DFT results

Within PET-OMat-S (machine-learned potential), lutetium indium gallium oxide (LuIn2GaO6) (space group P-6m2) is found to have a unit cell volume of 131.9 Å³ and a number of formula units Z of 1. Within PBEsol, intermetallic TiW (space group R-3m) is found to have a cell volume V (hexagonal axes, 6 atoms) of 96.51 Å³. Within r²SCAN, scandium titanium carbide (ScTi3C3) (space group Pm-3m) is found to have a cell volume (7 atoms) of 84.91 Å³. GeSi3O8 (space group C2/m) was studied in PET-MAD-S 1.6 (machine-learned potential), where its unit cell volume equals 195.9 Å³, its number of atoms in the cell equals 24 and its volume per atom equals 8.163 Å³. beryllium iron fluoride (Be2FeF6) (space group C2/c) was studied in r2SCAN+U, where its conventional cell volume (Z = 4) equals 415.4 Å³. Within PBE, molybdic anhydride (MoO3) (space group P4/nmm) is found to have a unit cell volume of 117.9 Å³, a number of formula units Z of 2 and a volume per atom of 14.74 Å³. Hg2MnF6 (space group P2/c) was studied in r2SCAN+U+rVV10, where its unit-cell volume (Z = 4) equals 481.0 Å³. Within r²SCAN, TiTaVCo3Sn2Bi (space group Cm) is found to have a volume of the conventional unit cell of 307.6 Å³ and a number of formula units Z of 2. indium aluminum oxide (InAlO3) (space group C2/m) was studied in r2SCAN+rVV10, where its unit cell volume (Z = 4) equals 233.8 Å³ and its volume per atom equals 11.69 Å³. barium yttrium manganese oxide (BaYMn2O5) (space group P4/mmm) was studied in PBE, where its volume of the conventional unit cell equals 116.9 Å³ and its number of formula units Z equals 1. Within SevenNet-l3i5 (machine-learned potential), cesium thallium iodide (CsTlI3) (space group Pm-3m) is found to have a volume of the conventional unit cell (Z = 1) of 246.4 Å³. Within r²SCAN, diamond cubic elemental silicon is found to have a conventional cell volume of 161.4 Å³ and a number of atoms in the cell of 8. Within PBEsol, Ta2AuAl (space group P4/mmm) is found to have a cell volume (4 atoms) of 66.15 Å³. chalcopyrite copper gallium ditelluride was studied in r2SCANh, where its cell volume V (Z = 4) equals 436.0 Å³. intermetallic Mg7Pt2Au2 (space group Imm2) was studied in r²SCAN, where its volume of the unit cell (Z = 2) equals 399.7 Å³ and its volume per atom equals 18.17 Å³. calcium ruthenium rhodium oxide (Ca2RuRhO6) (space group C2/m) was studied in r²SCAN, where its unit cell volume (Z = 2) equals 222.5 Å³. Within r2SCAN+rVV10, HgIn2TeS3 (space group P1) is found to have a conventional cell volume of 196.1 Å³, a number of formula units Z of 1 and a volume per atom of 28.01 Å³. dichromium carbide (Cr2C) (space group I4/mcm) was studied in PBEsol, where its volume of the unit cell equals 104.7 Å³ and its number of formula units Z equals 4. scandium tin boride (Sc6Sn2B) (space group Fm-3m) was studied in r²SCAN, where its unit-cell volume equals 770.4 Å³ and its number of formula units Z equals 4. intermetallic PtAl3 (space group R-3m) was studied in EAM (force field) (remark: doubtful: it relaxed to a cell whose proportions differ from the given one's by over 8%), where its unit-cell volume (hexagonal axes, 12 atoms) equals 187.9 Å³ and its volume per atom equals 15.66 Å³. indium molybdenum nitride (In2Mo4N3) (space group P-6m2) was studied in r²SCAN, where its volume of the unit cell equals 118.6 Å³, its number of formula units Z equals 1 and its volume per atom equals 13.18 Å³. intermetallic HoRh2Sn (space group I4/mmm) was studied in r²SCAN, where its unit cell volume equals 141.9 Å³ and its number of formula units Z equals 2. Within HSE06, scandium rhodium nickel boride (ScRh2NiB) (space group P4/mmm) is found to have a volume of the conventional unit cell of 64.28 Å³ and a number of formula units Z of 1. Hg5S4Se (space group R3m) was studied in PBEsol, where its unit cell volume (hexagonal axes) equals 780.8 Å³, its number of atoms in the cell equals 30 and its volume per atom equals 26.03 Å³.